Within PBEsol, NiAs-type CoS(10-10) (space group P63/mmc) (film 14.3 angstroms in thickness) is found to have a density of states within about 0.2 eV of the Fermi level of 0.806 states/eV per atom.
Mg2HfGeO6 (space group R3) (ordered, space group R3, 23% unlike pairs) was studied in HSE06, where its calculated band gap equals 5.45 eV.
Ba3GeO4 (space group Pmn21) was studied in MPB, on r2SCAN with the gap of HSE06, where its shortest wavelength at which a waveguide's dispersion is anomalous equals 901 nm.
ordered Sc3In0.5Ga0.5 (space group Pm-3) was studied in r²SCAN, where its magnetic moment equals 0.00 μB per atom.
TiSnCl6 (space group R3) was studied in r2SCAN+rVV10, where its bulk modulus equals 20 GPa.
NpOCl4 (space group I4/m) was studied in r2SCAN+rVV10, where its rms displacement at 298 K (Np, c) equals 0.070 Å, its rms displacement at 298 K (Np, perpendicular to c) equals 0.135 Å, its rms displacement at 298 K (O, c) equals 0.084 Å, its rms displacement at 298 K (O, perpendicular to c) equals 0.184 Å, its rms displacement at 298 K (Cl, c) equals 0.187 Å and its rms displacement at 298 K (Cl, perpendicular to c) equals 0.169 Å.
Within r2SCAN+rVV10, RbPmSe2 (space group R-3m) is found to have an electron effective mass of 0.53 electron masses.
Within r2SCAN+U, KSrCrF6 (space group P-31c) is found to have a magnetic moment of 0.33 μB per atom.
Within r²SCAN, Ni2CoGe (space group I4/mmm) is found to have a mean Bader basin volume (Ni) of 10.7 Å³, a mean Bader basin volume (Co) of 10.7 Å³ and a mean Bader basin volume (Ge) of 12.8 Å³.
Within r²SCAN, Ba5Eu8Zn4O21 (space group I4/m) is found to have an energy above hull of 0.0 meV/atom, a cohesive energy of 5.21 eV/atom and a density of 7.37 g/cm³.
CaY2O4 (space group Pnma) was studied in HSE06, where its formation energy equals -3.44 eV per atom.
Within r2SCAN+rVV10, NaBiSe2 (space group R-3m) is found to have an electron mass (in the ab plane) of 0.15 m_e and an electron mass (along c) of 1.2 m_e.
Experiment gives undoped AlN (zincblende, F-43m) a band gap of 5.34 eV. Within r²SCAN, Ru substituting for Al in AlN (space group F-43m) (3.7% Ru) (remark: doubtful: the run may have ended in a false, metastable or unconverged electronic or spin state) is found to have a calculated widest gap near the Fermi level of 0.935 eV and a calculated gap between filled and empty levels of 0.739 eV.
Within r²SCAN, BaLa4Ag5 (space group P4/mmm) is found to have a bulk modulus of 47 GPa.
Within OFR2, BaAuSi3 (space group I4mm) is found to have a formation energy of -0.41 eV per atom.
Measurements on SnSe2 (P-3m1) find a formation enthalpy of -125 kJ/mol (298 K). SnSe2 (space group I4/mcm) was studied in LDA, where its formation energy equals -0.24 eV per atom.
FeZn4 (space group I4/m) was studied in r²SCAN, where its volume equals 13.4 Å³ per atom.
Within r²SCAN, Ce3Ag4Ge4 (space group Immm) is found to have a formation energy of -0.57 eV per atom.
NiBO3 (space group R-3) was studied in r2SCAN+U, where its bulk modulus equals 174 GPa.
Within r²SCAN, LiF (space group Fm-3m) is found to have a magnetic moment of 0.00 μB per atom.
Within r²SCAN, TaW7 (space group P4/mmm) is found to have a magnetic moment of 0.00 μB per atom.
Ta2RhAl3 (space group P63/mmc) was studied in WC, where its density of states within about 0.4 eV of the Fermi level equals 0.579 states/eV per atom.
Within PBEsol, ScTiN2 (space group P4/mmm) is found to have a formation energy of -2.00 eV per atom.
Within r2SCAN+U, Ce2Br5Cl (space group Pm) is found to have an effective density of valence states at 300 K of 2e+21 per cm³, a distance to the next valence band of its spin of 0.00 eV and a distance to the valence top of the other spin of 0.63 eV.